Calculated properties

orthorhombic Nb₂Ni₃Ru₃ in Pmmm by r²SCAN -> real permittivity ε′ at 633 nm 2.9, imaginary permittivity ε″ at 633 nm 45
tetragonal ScPd₂Au in P4/mmm by r²SCAN -> real permittivity ε′ at 633 nm 13, imaginary permittivity ε″ at 633 nm 37
La2Pd4AuAl3 in P-4m2 by r²SCAN -> real permittivity ε′ at 633 nm -6.8, imaginary permittivity ε″ at 633 nm 11
Sc2Au4Zn5 in Fmmm by r²SCAN -> real permittivity ε′ at 633 nm -5.7, imaginary permittivity ε″ at 633 nm 21
tetragonal La₂Ni₄PdAs₃ in P-4m2 by r²SCAN -> real permittivity ε′ at 633 nm 0.82, imaginary permittivity ε″ at 633 nm 16
tetragonal dimanganese boride by r²SCAN -> real permittivity ε′ at 633 nm 8.6, imaginary permittivity ε″ at 633 nm 28
orthorhombic W₅RuIr₆ in Immm by r²SCAN -> real permittivity ε′ at 633 nm 3.7, imaginary permittivity ε″ at 633 nm 34
tetragonal SrRhZnGe₂ in I-4m2 by r²SCAN -> real permittivity ε′ at 633 nm 4.5, imaginary permittivity ε″ at 633 nm 8.2